{"compound": "HfTiGe₂Si₂", "space_group": "F222, orthorhombic", "method": "DFT (PBEsol)", "volume of the conventional unit cell [Å³]": 374.4, "number of formula units Z": 4}
{"compound": "RbCu3S2", "space_group": "C2/m", "method": "PET-MAD-S 1.6 (machine-learned potential)", "volume of the conventional unit cell [Å³]": 446.7, "number of atoms in the cell": 24}
{"compound": "Hf2TaNbC4", "space_group": "P2/m", "method": "PET-MAD-S 1.6 (machine-learned potential)", "volume of the conventional unit cell [Å³]": 93.76, "number of formula units Z": 1, "volume per atom [Å³]": 11.72}
{"compound": "Rh5Ga2Si", "space_group": "Pbam", "method": "r2SCAN meta-GGA", "volume of the conventional unit cell [Å³]": 215.2, "number of formula units Z": 2, "volume per atom [Å³]": 13.45}
{"compound": "Sc4In2N3", "space_group": "P-3m1", "method": "r2SCAN meta-GGA", "volume of the conventional unit cell (Z = 1) [Å³]": 137.3}
{"compound": "LiNbO3-type zinc tin trioxide", "method": "B1WC", "volume of the conventional unit cell (hexagonal axes) [Å³]": 332.8, "number of atoms in the cell": 30}
{"compound": "CoPb3S4", "space_group": "Cmmm", "method": "SevenNet-0 (machine-learned potential)", "remark": "not the ground state", "volume of the conventional unit cell (Z = 2) [Å³]": 376.0}
{"compound": "ZrAuAl₂", "space_group": "P4/mmm, tetragonal", "method": "optB88-vdW", "volume of the conventional unit cell [Å³]": 71.16, "number of formula units Z": 1, "volume per atom [Å³]": 17.79}